Q: What does HSE06 hybrid DFT give for CsYZnSe3 [Cmcm]?
A: The unit cell volume (Z = 4) is 740.2 Å³ and the volume per atom is 30.84 Å³.

Q: What does HSEsol give for marcasite-type RuP2 [Pnnm]?
A: The unit cell volume (6 atoms) is 84.18 Å³.

Task: estimate the DFT (PBEsol) result for Mg2Cd2TeSe3 [C2].
Answer: unit cell volume 458.1 Å³ and number of formula units Z 2

Q: What does r²SCAN+rVV10 give for Zn2In2S5 [R3m]?
A: The volume of the conventional unit cell (hexagonal axes) is 588.3 Å³ and the number of atoms in the cell is 27.

Q: What does HSEsol give for LaIn3 [Pm-3m]?
A: The cell volume is 104.6 Å³, the number of formula units Z is 1 and the volume per atom is 26.14 Å³.

Task: estimate the r2SCAN meta-GGA result for FeCrF4 [C2/m].
Answer: unit cell volume (Z = 2) 148.8 Å³

Task: estimate the DFT-LDA result for Mg2PtSn [P4/mmm].
Answer: conventional cell volume (4 atoms) 73.60 Å³

Q: What does DFT (PBEsol) give for HfZr2TiO8 [Amm2]?
A: The unit cell volume is 257.5 Å³ and the number of formula units Z is 2.